First-principles data

Formula & Symmetry & System & Theory & Remark & Result \\
\hline
NiAs-type AlP & P63/mmc, #194 & point defect Ir(Al), doped with 4.17% iridium & LDA & - & density of states within about 0.4 eV of the Fermi level 0.177 states/eV per atom \\
Ta9Pd25Si2 & C2 & far pair & MS-B86bl & - & density of states within about 0.4 eV of the Fermi level 0.492 states/eV per atom \\
Pd5PtAs & P4/mmm, #123 & point defect Al(As), sublattice concentration 1/4 & SOGGA & - & density of states within about 0.4 eV of the Fermi level 0.921 states/eV per atom \\
MoZr2HfC4 & R3m, #160 & point defect W(Mo), sublattice concentration 1/4 & PBEsol & doubtful: the cells may differ in a second way, such as a distortion that only some of them made, so their differences needn't come from the stated change & density of states within about 0.4 eV of the Fermi level 0.263 states/eV per atom \\
CuAg2NTe4 & P-421m, #113 & - & r2SCAN & - & density of states within about 0.4 eV of the Fermi level 0.481 states/eV per atom; energy relative to the I-4 order 5.959 meV/atom \\
Ni3Ag6In2 & C2/m & - & HSE06 & - & density of states within about 0.4 eV of the Fermi level 0.336 states/eV per atom \\
Al6Cu2Mo & P-3m1, #164 & - & PBEsol+SOC & - & density of states within about 0.4 eV of the Fermi level 0.423 states/eV per atom \\
Cu2BaP2 & Cmme, #67 & point defect As(P) (4-fold site), sublattice concentration 1/12 & HSE06 & - & density of states within about 0.4 eV of the Fermi level 0.287 states/eV per atom \\